r²SCAN predicts that ZnHgIn2F10 (space group P-1, no. 2) has a unit cell volume of 202.3 Å³, a number of formula units Z of 1 and a volume per atom of 14.45 Å³.
r²SCAN gives Nb4CuAl (space group I422, no. 97) a cell volume V of 200.3 Å³ and a number of atoms in the cell of 12.
r2SCAN+rVV10 gives La2CaNi2 (space group Cmmm, no. 65) a unit cell volume of 262.0 Å³ and a number of formula units Z of 2.
PET-OMat-S (machine-learned potential) predicts that D022 NbAl3 has a unit-cell volume (8 atoms) of 128.2 Å³.
PET-OMat (a learned potential that was trained on PBE), at its own relaxed structure and not DFT's predicts that CsCl-type IrAl has a cell volume (Z = 1) of 27.38 Å³.
DFT-LDA gives KLiAl2Si2 (space group P4mm, no. 99) a cell volume V of 129.9 Å³, a number of formula units Z of 1 and a volume per atom of 21.66 Å³.
r²SCAN gives KTe2O6 (space group Fd-3m, no. 227) a conventional cell volume of 1119 Å³, a number of atoms in the cell of 72 and a volume per atom of 15.54 Å³.
r²SCAN gives Gd4Si3S12 (space group P2_1/c, no. 14) a volume of the unit cell of 1788 Å³ and a number of formula units Z of 4.